{"formula": "Zr2Co2Ga", "sg": "Immm", "xc": "r2SCAN meta-GGA", "conventional cell volume (Z = 2) [Å³]": 159.8}
{"formula": "Zr2NbReS8", "sg": "Imm2", "xc": "rVV10", "conventional cell volume [Å³]": 499.6, "number of atoms in the cell": 24}
{"formula": "tetra-auricupride (AuCu)", "xc": "PET-OMAD-S (machine-learned potential)", "conventional cell volume (2 atoms) [Å³]": 28.37, "volume per atom [Å³]": 14.18}
{"formula": "TiRu2Al5", "sg": "Pmmm", "xc": "HSE06 hybrid DFT", "conventional cell volume [Å³]": 113.4, "number of atoms in the cell": 8}
{"formula": "Ag2CuSbSe4", "sg": "I-42m", "xc": "DFT (PBEsol)", "conventional cell volume [Å³]": 400.1, "number of formula units Z": 2}
{"formula": "ScAuC2", "sg": "P4/nmm", "xc": "DFT (PBE)", "conventional cell volume [Å³]": 107.3, "number of atoms in the cell": 8}
{"formula": "Cu3Mn2TaO6", "sg": "C2/m", "xc": "r2SCAN+U+rVV10", "conventional cell volume (Z = 2) [Å³]": 301.9, "volume per atom [Å³]": 12.58}
{"formula": "V3MoC4", "sg": "P4/mmm", "xc": "MACE-MPA-0 (machine-learned potential)", "conventional cell volume [Å³]": 75.32, "number of atoms in the cell": 8, "volume per atom [Å³]": 9.415}